DFT results

[r2SCAN+rVV10] BaCaSbI (space group R-3m): ab-plane hole mass = 6.4 mₑ, hole effective mass along [001] = 9.6 mₑ
[r2SCAN+rVV10] monoclinic PdPbCsCl6 (space group C2): hole effective mass mh* at 18° from [100] = 17 mₑ, effective hole mass parallel to b = 21 mₑ, hole mass 18° off the ab-plane normal = 44 mₑ